r²SCAN gives Ni₆PtB₃ (nickel platinum boride) (space group P2₁/m) an average Bader volume of Ni of 10.0 Å³, an average Bader volume of Pt of 17.0 Å³ and an average Bader volume of B of 7.1 Å³.
r²SCAN+rVV10 predicts that K₂BrCl (space group R3̄m) has an average Bader volume of K of 21.6 Å³, an average Bader volume of Br of 46.7 Å³ and an average Bader volume of Cl of 40.2 Å³.
r²SCAN gives CsZn2(BO3)F2 (space group R32) an average Bader volume of Cs of 38.7 Å³, an average Bader volume of Zn of 11.2 Å³, an average Bader volume of B of 1.7 Å³, an average Bader volume of O of 16.8 Å³ and an average Bader volume of F of 19.0 Å³.
r²SCAN+rVV10 gives CsCuPS₃ (space group P2₁/c) an average Bader volume of Cs of 36.3 Å³, an average Bader volume of Cu of 14.6 Å³, an average Bader volume of P of 10.9 Å³ and an average Bader volume of S of 29.5 Å³.
r²SCAN predicts that Ba2Pt9Ga16 (space group Immm) has an average Bader volume of Ba of 24.1 Å³, an average Bader volume of Pt of 23.1 Å³ and an average Bader volume of Ga of 14.1 Å³.
r²SCAN gives Pt₃Cu₃Al₂ intermetallic (space group Pmmm) an average Bader volume of Pt of 20.5 Å³, an average Bader volume of Cu of 11.5 Å³ and an average Bader volume of Al of 5.6 Å³.
r²SCAN gives normal spinel magnesium orthostannate (space group Fd3̄m) an average Bader volume of Mg of 4.5 Å³, an average Bader volume of Sn of 12.7 Å³ and an average Bader volume of O of 14.3 Å³.
r²SCAN gives Rb₃CuO₃ (rubidium copper oxide) (space group P1̄) an average Bader volume of Rb of 25.0 Å³, an average Bader volume of Cu of 12.2 Å³ and an average Bader volume of O of 16.0 Å³.
r²SCAN predicts that Sc₃MgHf intermetallic (space group P2₁/m) has an average Bader volume of Sc of 20.0 Å³, an average Bader volume of Mg of 13.7 Å³ and an average Bader volume of Hf of 44.8 Å³.
r²SCAN predicts that Fe₃Ni₁₂Ga intermetallic (space group P4/mmm) has an average Bader volume of Fe of 10.1 Å³, an average Bader volume of Ni of 11.1 Å³ and an average Bader volume of Ga of 11.0 Å³.
r²SCAN predicts that Sr₂Cu₃ZnGa₄ intermetallic (space group P4̄m2) has an average Bader volume of Sr of 18.4 Å³, an average Bader volume of Cu of 18.4 Å³, an average Bader volume of Zn of 17.9 Å³ and an average Bader volume of Ga of 20.1 Å³.
r²SCAN+rVV10 predicts that C₂H₆MgO₆ (magnesium formate dihydrate) (space group P2₁/c) has an average Bader volume of Mg of 4.6 Å³, an average Bader volume of H of 3.1 Å³, an average Bader volume of C of 6.1 Å³ and an average Bader volume of O of 16.9 Å³.